Calculated properties

Calculations on Ru5Pt (Amm2) with r²SCAN yield an imaginary part of the interband dielectric function at 3 eV of 33 and an imaginary part of the interband dielectric function at 5 eV of 8.4.
Calculations on Y3Co7Cu2 (R-3m) with r²SCAN yield a V/N of 15 Å3/atom.
With r²SCAN, we obtain for a dilute O solute on N's site in Ti2AlN (P63/mmc) a solution energy E_sol at solute saturation of 0.26 eV and a solute-induced volume change of -1.0 Å³ per solute atom.
Calculations on MnNi12In3 (P4/mmm) with r²SCAN yield a net magnetization of 0.5 μB/atom.
Calculations on chopinite Mg3(PO4)2 with r²SCAN yield a mean net atomic charge of Mg from Bader analysis of 1.78 e, a mean net atomic charge of P from Bader analysis of 3.86 e and a mean net atomic charge of O from Bader analysis of -1.63 e.
Calculations on the (100) surface of Sc3P (Pnma) (ending in half a plane of Sc over Sc and, on the other side, ending in half a plane of Sc over P) with r²SCAN yield an average surface energy of 1.57 J/m2 and a directionally averaged mean tensile surface stress f of 1.2 N/m.
With PET-OMat-S (machine-learned potential), we obtain for Mg4AuIn (I422) (remark: without LO-TO splitting) an ω_max(Γ) of 245 cm⁻¹.
With HSE06 with spin–orbit coupling, we obtain for BaMgGe (P4/nmm) an intrinsic S_aa(300 K) of 17 uV/K, an intrinsic S_aa(600 K) of 32 uV/K, an intrinsic S_aa(900 K) of 41 uV/K, an intrinsic Seebeck coefficient along the c axis at 300 K of -8 uV/K, an intrinsic Seebeck coefficient along the c axis at 600 K of -18 uV/K and an intrinsic Seebeck coefficient along the c axis at 900 K of -32 uV/K.
With r²SCAN+rVV10, we obtain for AgBiPtTe3 (Pnma) an average Bader volume of Ag of 21.0 Å³, an average Bader volume of Bi of 26.7 Å³, an average Bader volume of Pt of 22.7 Å³ and an average Bader volume of Te of 31.0 Å³.
Calculations on a RhBO3(11-21) slab (P63/m) with r²SCAN yield a surface energy of 1.4 J/m2.
Calculations on Si3Ge2Sn (Imm2) with HSE yield a calculated minimum direct energy gap of 0.849 eV.
With r²SCAN, we obtain for Ca2NiGe3 (Pmm2) an elastic tensor component C44 of 24.1 GPa, an elastic tensor component C55 of 52.1 GPa and an elastic tensor component C66 of 32.6 GPa.
With r²SCAN+rVV10, we obtain for Cmce Ga(111) grown on F-43m ZnTe(110) (remark: this method failed a lab check: work of separation) a W_sep of 0.713 J/m2.
With HSE, we obtain for the Ga 2p3/2 core level of ordered GaAs0.75P0.25 (P-43m) a binding energy with respect to the top of the valence band of 1113.69 eV.
Calculations on a LaScNiP2(10-10) slab (P63mc) (13.8 Å thick layer) with r²SCAN yield a WF of 3.2 eV.
Calculations on Ra2CuMn(P2O7)2 (P1) with r²SCAN+U yield a net magnetization of 0.0 μB/atom.
With r²SCAN, we obtain for a Ho2CdGe2(001) slab (P4/mbm) (terminated by 2 Ho over CdGe2 and, on the other side, terminated by CdGe2 over 2 Ho) an average surface energy of 1.74 J/m2 and a directionally averaged mean tensile surface stress f of 0.0 N/m.
With r²SCAN+rVV10, we obtain for CsZnInCl4 (P21/m) a conduction-band effective mass along a of 0.54 m0, an electron mass parallel to the b-axis of 0.70 m0 and a m_e* (⊥ ab) of 6.7 m0.
Calculations on CdSiP2 (I-42d) with r²SCAN yield a V/N of 21 Å3/atom.
Calculations on ordered In0.75Ga0.25S (Cm) ((100) biaxial strain, ε = -1%) with rev-vdW-DF2 yield an average electron effective mass of 0.15 m0.
With r²SCAN, we obtain for Zr3Rh4 (R-3) an orbital-resolved DOS at E_F for Zr 4d (eV⁻¹ per Zr atom) of 0.66 and an orbital-resolved DOS at E_F for Rh 4d (eV⁻¹ per Rh atom) of 0.35.
Calculations on Ca5Si2N6 (C2/m) (temperature: 600 K) with r²SCAN yield a phonon frequency at which cumulative κ_lat reaches 50% of the total of 152 cm⁻¹ and a phonon frequency at which cumulative κ_lat reaches 90% of the total of 683 cm⁻¹.
Calculations on a Dy-for-Ag substitution in BaAgTeF (P4/nmm) with DD-RSH-CAM (remark: 4f levels left out) yield a transition level ε(2+/1+) measured from the VBM of 2.03 eV, a transition level ε(2+/1+) measured down from the CBM of 1.07 eV, a transition level ε(1+/0) measured from the VBM of 2.29 eV, a transition level ε(1+/0) measured down from the CBM of 0.82 eV, a transition level ε(0/1-) measured from the VBM of 2.60 eV and a transition level ε(0/1-) measured down from the CBM of 0.51 eV.
With HSE06+D3, we obtain for WSSe (R3m) a relative energy vs. the P3m1 ordering with 13% heteroatomic pairs of -4.563 meV per atom.